Simulation summary

With DFT (r2SCAN), we obtain for monoclinic Hf2ZrNiPd3As4 in #6 a Vzz(Zr) of -2.58 ×10²¹ V/m², an EFG asymmetry parameter η at the Zr site of 0.31, a magnitude of CQ(Zr) of 11.0 MHz, a highest Zr NQR frequency of 3.23 MHz, a Vzz(Ni) of 1.27 ×10²¹ V/m² and an EFG asymmetry parameter η at the Ni site of 0.13.
With r2SCAN+rVV10, we obtain for monoclinic Cs2SnAsH in #11 a Vzz(H) of 0.67 ×10²¹ V/m², an EFG asymmetry parameter η at the H site of 0.08, a magnitude of CQ(H) of 0.047 MHz and a highest H NQR frequency of 0.036 MHz.
Calculations on monoclinic MgGaSn4 in #14 with DFT (r2SCAN) yield a Vzz(Mg) of -0.65 ×10²¹ V/m², an EFG asymmetry parameter η at the Mg site of 0.93, a magnitude of CQ(Mg) of 3.14 MHz, a highest Mg NQR frequency of 0.842 MHz, a Vzz(Ga) of -3.05 ×10²¹ V/m² and an EFG asymmetry parameter η at the Ga site of 0.96.
Calculations on monoclinic Ba5LaSe6 in #12 with r2SCAN+rVV10 yield a Vzz(La) of 0.27 ×10²¹ V/m², an EFG asymmetry parameter η at the La site of 0.48, a magnitude of CQ(La) of 1.36 MHz and a highest La NQR frequency of 0.284 MHz.
Calculations on orthorhombic Ti3ZnC in #63 with DFT (r2SCAN) yield a Vzz(Zn) of 6.42 ×10²¹ V/m², an EFG asymmetry parameter η at the Zn site of 0.66, a magnitude of CQ(Zn) of 18.9 MHz, a highest Zn NQR frequency of 5.30 MHz, a Vzz(C) of 0.31 ×10²¹ V/m² and an EFG asymmetry parameter η at the C site of 0.61.
Calculations on orthorhombic CuPdGaO4 in #74 with r2SCAN+U yield a Vzz(Cu) of -1.34 ×10²¹ V/m², an EFG asymmetry parameter η at the Cu site of 0.29, a magnitude of CQ(Cu) of 7.12 MHz, a highest Cu NQR frequency of 3.61 MHz, a Vzz(Ga) of -3.33 ×10²¹ V/m² and an EFG asymmetry parameter η at the Ga site of 0.85.
Calculations on EuCuScSeS2 in Cmcm with DFT (r2SCAN) yield a Vzz(Se) of -4.97 ×10²¹ V/m², an EFG asymmetry parameter η at the Se site of 0.16, a Vzz(S) of 3.23 ×10²¹ V/m², an EFG asymmetry parameter η at the S site of 0.43, a magnitude of CQ(S) of 5.42 MHz and a highest S NQR frequency of 2.79 MHz.
Calculations on C16H12Cl2N4Zn in P-1 with r2SCAN+rVV10 yield a Vzz(Zn) of 2.90 ×10²¹ V/m², an EFG asymmetry parameter η at the Zn site of 0.50, a magnitude of CQ(Zn) of 8.55 MHz and a highest Zn NQR frequency of 2.46 MHz.
Calculations on triclinic ZnFeP2O7 in #2 with r2SCAN+U yield a Vzz(Zn) of -5.26 ×10²¹ V/m², an EFG asymmetry parameter η at the Zn site of 0.78, a magnitude of CQ(Zn) of 15.5 MHz, a highest Zn NQR frequency of 4.26 MHz, a Vzz(Fe) of 11.3 ×10²¹ V/m² and an EFG asymmetry parameter η at the Fe site of 0.61.
With DFT (r2SCAN), we obtain for tetragonal Mg3TiPd12 in #123 a Vzz(Ti) of -0.29 ×10²¹ V/m², an EFG asymmetry parameter η at the Ti site of 0.00, a magnitude of CQ(Ti) of 1.72 MHz and a highest Ti NQR frequency of 0.368 MHz.
Calculations on CaIr4Sn6 in I-42m with DFT (r2SCAN) yield a Vzz(Ca) of 4.03 ×10²¹ V/m², an EFG asymmetry parameter η at the Ca site of 0.00, a magnitude of CQ(Ca) of 3.98 MHz and a highest Ca NQR frequency of 0.853 MHz.
Calculations on tetragonal Fr2NbIBr5 in #107 with r2SCAN+rVV10 yield a Vzz(I) of 28.1 ×10²¹ V/m², an EFG asymmetry parameter η at the I site of 0.42, a magnitude of CQ(I) of 468 MHz and a highest I NQR frequency of 136 MHz.
Calculations on triclinic C8H20AgBiI5N in #2 with r2SCAN+rVV10 yield a Vzz(N) of 0.126 ×10²¹ V/m², an EFG asymmetry parameter η at the N site of 0.89, a magnitude of CQ(N) of 0.063 MHz and a highest N NQR frequency of 0.061 MHz.
With r2SCAN+U, we obtain for spinel Li2MgMn3O8 a Vzz(Li) of 0.045 ×10²¹ V/m², an EFG asymmetry parameter η at the Li site of 0.00, a magnitude of CQ(Li) of 0.044 MHz, a highest Li NQR frequency of 0.022 MHz, a Vzz(Mg) of -1.22 ×10²¹ V/m² and an EFG asymmetry parameter η at the Mg site of 0.00.
Calculations on tetragonal MgMnSi4O10 in #130 with r2SCAN+U yield a Vzz(Mg) of 0.63 ×10²¹ V/m², an EFG asymmetry parameter η at the Mg site of 0.00, a magnitude of CQ(Mg) of 3.03 MHz, a highest Mg NQR frequency of 0.909 MHz, a Vzz(Mn) of 15.6 ×10²¹ V/m² and an EFG asymmetry parameter η at the Mn site of 0.00.
Calculations on tetragonal CaFeCoB2 in #119 with DFT (r2SCAN) yield a Vzz(Co) of 4.42 ×10²¹ V/m², an EFG asymmetry parameter η at the Co site of 0.14, a magnitude of CQ(Co) of 44.9 MHz, a highest Co NQR frequency of 9.60 MHz, a Vzz(B) of 1.45 ×10²¹ V/m² and an EFG asymmetry parameter η at the B site of 0.21.
Calculations on monoclinic La2YScSb4 in #10 with r2SCAN+rVV10 yield a Vzz(Y) of -0.36 ×10²¹ V/m², an EFG asymmetry parameter η at the Y site of 0.35, a Vzz(Sc) of -0.12 ×10²¹ V/m², an EFG asymmetry parameter η at the Sc site of 0.63, a magnitude of CQ(Sc) of 0.643 MHz and a highest Sc NQR frequency of 0.132 MHz.
Calculations on monoclinic KHS3 in #4 with DFT (r2SCAN) yield a Vzz(K) of 1.45 ×10²¹ V/m², an EFG asymmetry parameter η at the K site of 0.69, a magnitude of CQ(K) of 2.11 MHz, a highest K NQR frequency of 1.14 MHz, a Vzz(H) of 1.14 ×10²¹ V/m² and an EFG asymmetry parameter η at the H site of 0.19.
Calculations on trigonal AcPdRuO6 in #163 with DFT (r2SCAN) yield a Vzz(Ac) of -29.5 ×10²¹ V/m², an EFG asymmetry parameter η at the Ac site of 0.00, a Vzz(Ru) of 3.57 ×10²¹ V/m², an EFG asymmetry parameter η at the Ru site of 0.00, a magnitude of CQ(Ru) of 39.7 MHz and a highest Ru NQR frequency of 11.9 MHz.
With r2SCAN+rVV10, we obtain for PtS4F in P-1 a Vzz(F) of 25.4 ×10²¹ V/m² and an EFG asymmetry parameter η at the F site of 0.13.
With DFT (r2SCAN), we obtain for orthorhombic Cs4P2Se6·4H2O in #58 a Vzz(P) of 0.47 ×10²¹ V/m², an EFG asymmetry parameter η at the P site of 0.23, a Vzz(O) of -13.8 ×10²¹ V/m², an EFG asymmetry parameter η at the O site of 0.85, a magnitude of CQ(O) of 8.52 MHz and a highest O NQR frequency of 2.31 MHz.
With DFT (r2SCAN), we obtain for monoclinic Sr2ScNpS6 in #14 a Vzz(Sr) of -2.98 ×10²¹ V/m², an EFG asymmetry parameter η at the Sr site of 0.18, a magnitude of CQ(Sr) of 22.0 MHz, a highest Sr NQR frequency of 3.65 MHz, a Vzz(Sc) of 1.17 ×10²¹ V/m² and an EFG asymmetry parameter η at the Sc site of 0.46.
Calculations on triclinic Tl2U3TaO12 in #2 with r2SCAN+U yield a Vzz(Tl) of -5.54 ×10²¹ V/m², an EFG asymmetry parameter η at the Tl site of 0.82, a Vzz(Ta) of -7.78 ×10²¹ V/m², an EFG asymmetry parameter η at the Ta site of 0.66, a magnitude of CQ(Ta) of 596 MHz and a highest Ta NQR frequency of 122 MHz.
Calculations on tetragonal LiAgBr2 in #115 with r2SCAN+rVV10 yield a Vzz(Br) of -6.24 ×10²¹ V/m², an EFG asymmetry parameter η at the Br site of 0.56, a magnitude of CQ(Br) of 46.6 MHz and a highest Br NQR frequency of 24.5 MHz.